cubic Laves phase YAl₂
functional: PBE+D3
B0: 86 GPa
observed: bulk modulus = 80 GPa

CrNi₁₄Zn in P4/mmm
functional: r²SCAN+SOC
μ₀M_spin: 0.39 T

PbB₂ZrO₆ in R3̄, at 12 GPa
functional: r²SCAN
average volume per atom: 11.3 Å³ per atom

LiZnBO₃ in Cc
functional: r²SCAN
a-axis lattice thermal conductivity at 300 K (r2SCAN, phonon BTE): 6.09 W m-1 K-1
κph(300 K) parallel to b from the Peierls–Boltzmann equation at the r²SCAN level: 4.81 W m-1 K-1
lattice contribution to the c-axis thermal conductivity at 300 K from Boltzmann transport theory at the r2SCAN level: 4.36 W m-1 K-1
cutoff MFP giving half of the total lattice thermal conductivity at 300 K by the BTE with the r2SCAN meta-GGA: 45.4 nm
average lattice thermal conductivity κL at 300 K without isotope scattering (Boltzmann transport equation, r2SCAN): 4.96 W m-1 K-1
r2SCAN BTE 4ph share of heat-carrying phonon scattering at T = 300 K: 10.0 %